Computed values

1. Pd2Cu8AgAu13 [Cmm2], (001) surface: r2SCAN meta-GGA E$_{surf}$ 0.9 J/m²
2. Sc$_{23}$MoTeSe$_{23}$S$_{24}$ [P1], (011) slab: r2SCAN meta-GGA E$_{surf}$ 0.2 J/m²
3. CuNiMnO$_{4}$ [P4$_{1}$22], (103) slab: r2SCAN+U (remark: may be polar) E$_{surf}$ 1.4 J/m²
4. SrAgBi [P63mc], (11-20) surface, 9.8 Å film: r2SCAN meta-GGA (remark: doubtful: it includes the strain energy of another functional's geometry) E$_{surf}$ 0.7 J/m²
5. MgBe$_{2}$N$_{2}$ [P$\bar{3}$m1], (10$\bar{1}$2) slab, terminated by N over Be: r2SCAN meta-GGA E$_{surf}$ 1.8 J/m²
6. Rb$_{2}$LiMoCl$_{6}$ [Fm$\bar{3}$m], (111) slab: r2SCAN+U+rVV10 E$_{surf}$ 0.3 J/m²
7. Cu$_{17}$AlP$_{9}$ [I$\bar{4}$m2], (100) slab: r2SCAN meta-GGA E$_{surf}$ 1.0 J/m²
8. NbV$_{4}$CrAu$_{2}$ [P$\bar{4}$m2], (212) slab: r2SCAN meta-GGA E$_{surf}$ 2.3 J/m²
9. Ag2CdSiSe2S2 [C2], (201) surface: r2SCAN meta-GGA E$_{surf}$ 0.4 J/m²
10. ThZn$_{4}$ [I4/mmm], (112) slab, terminated by Zn over ThZn$_{2}$: r2SCAN meta-GGA E$_{surf}$ 1.3 J/m²
11. NaClF$_{4}$ [I4/mcm], (102) slab: r2SCAN meta-GGA E$_{surf}$ 0.2 J/m²
12. Sr$_{4}$BiNTe [I4mm], (107) slab: r2SCAN+rVV10 (remark: may be polar) E$_{surf}$ 0.8 J/m²